First-principles data

Ba2Ag4Zn3Ga (P-4m2) by r2SCAN -> interband ε2 (3 eV) 4.2, interband ε2 (5 eV) 3.9
a-Al27.9Si13.1O40.7N18.3 by r²SCAN+rVV10 (remark: a learned potential made the glass) -> density 3.04 g/cm³
FeNi3 (Pmmn) by PBEsol -> electron phonon coupling lambda (carriers by spin, minority) 0.30, transport electron phonon coupling (carriers by spin, minority) 0.34
LiPrGe2 (Pnma) by r2SCAN -> bulk modulus 60 GPa
Mo2Te3Se (P21/m) by r²SCAN+rVV10 -> net magnetic moment 0.0 μB/atom
Ra2Pt3O8 (C2/m) by r2SCAN -> electrons per atom (filled shells, Pt 5d) 7.7, band centre from the valence band top (filled shells, Pt 5d) -4.29 eV, electrons per atom (filled shells, O 2p) 5.0, band centre from the valence band top (filled shells, O 2p) -4.15 eV
Sc2Ni2Zn (Immm) by PET-OMat-S (machine-learned potential) -> lowest optical phonon at the zone centre (negative if imaginary) 107.3 cm⁻¹
zinc blende SiGe, defect pair of As on the Si site and As on the Si site, alloy in an ordered configuration by HSE06 (remark: As_Si–As_Si(+2) can rearrange into a lower defect; As_Si–As_Si can rearrange into a lower defect) -> binding energy (positive if they attract) (Fermi level at the valence band's top) -0.28 eV, binding energy (positive if they attract) (Fermi level at mid-gap) -0.28 eV